Ba3(AsO4)2 (barium orthoarsenate) (R-3m), Mo_As by HSE → donor level (1+/0) above E_v 4.45 eV, donor level (1+/0) below E_c 1.83 eV, acceptor level (0/1-) above E_v 5.41 eV, acceptor level (0/1-) below E_c 0.88 eV
diamond-cubic germanium, S_Ge by HSE → double donor level (2+/1+) above E_v 0.29 eV, double donor level (2+/1+) below E_c 0.46 eV, donor level (1+/0) above E_v 0.45 eV, donor level (1+/0) below E_c 0.30 eV; vs measured: Ge (Fd-3m): defect level below the conduction band 280 meV (for S, double donor, neutral state D0 (0/+), substitutional), defect level below the conduction band 280 meV (for S, substitutional double donor, neutral state D0 (0/+)), defect level below the conduction band 0.3 eV (for S, donor (+/0), substitutional)
Cs4Mg3H10 (Cmce), H vacancy, site 8f at 0 0.26 0.35 by r2SCAN with HSE06 band edges → donor level (1+/0) above E_v 2.73 eV, donor level (1+/0) below E_c 1.54 eV, acceptor level (0/1-) above E_v 3.92 eV, acceptor level (0/1-) below E_c 0.35 eV
Cd3TeS2 (Fdd2), Te_Cd, 16b position, fractional coordinates 0.02, 0.08, 0.51 by DD-RSH-CAM → double donor level (2+/1+) above E_v 0.61 eV, double donor level (2+/1+) below E_c 1.49 eV, donor level (1+/0) above E_v 1.09 eV, donor level (1+/0) below E_c 1.01 eV, acceptor level (0/1-) above E_v 1.77 eV, acceptor level (0/1-) below E_c 0.33 eV
InAsS3 (Cmc21), S_i by r2SCAN+rVV10 with HSE06 band edges → transition level (2+/0) above E_v 0.50 eV, transition level (2+/0) below E_c 0.99 eV, transition level (0/2-) above E_v 1.48 eV, transition level (0/2-) below E_c 0.02 eV
Rb4Th2(P2Se6)3 (P-1), H_i by HSE → transition level (1+/1-) above E_v 1.39 eV, transition level (1+/1-) below E_c 0.94 eV
chalcopyrite Ga2AsP, As_i by r2SCAN with HSE06 band edges → donor level (1+/0) above E_v 0.97 eV, donor level (1+/0) below E_c 1.08 eV, acceptor level (0/1-) above E_v 0.97 eV, acceptor level (0/1-) below E_c 1.08 eV
cubic hafnium tungstate, O_i by r2SCAN with HSE06 band edges → double donor level (2+/1+) above E_v 1.67 eV, double donor level (2+/1+) below E_c 3.77 eV, donor level (1+/0) above E_v 2.01 eV, donor level (1+/0) below E_c 3.43 eV, transition level (0/2-) above E_v 2.76 eV, transition level (0/2-) below E_c 2.68 eV
wurtzite zinc telluride, Al_Zn by r2SCAN+rVV10 with HSE06 band edges → transition level (1+/1-) above E_v 2.05 eV, transition level (1+/1-) below E_c 0.29 eV
TiSn2O4 (P42/mbc), Vac_O, 8g site at (0.34, 0.84, 0.25) by HSE (remark: further charges may be stable) → double donor level (2+/1+) above E_v 0.80 eV, double donor level (2+/1+) below E_c 1.15 eV, donor level (1+/0) above E_v 1.30 eV, donor level (1+/0) below E_c 0.66 eV
CaCrO4 (calcium chromate) (I41/amd), Dy_Ca by HSE (remark: further charges may be stable; 4f levels left out) → donor level (1+/0) above E_v 2.89 eV, donor level (1+/0) below E_c 0.81 eV
BiVO4 (BVO) (Pbcn), O_i by HSE → double donor level (2+/1+) above E_v 1.20 eV, double donor level (2+/1+) below E_c 2.53 eV, donor level (1+/0) above E_v 1.42 eV, donor level (1+/0) below E_c 2.31 eV, transition level (0/2-) above E_v 1.93 eV, transition level (0/2-) below E_c 1.80 eV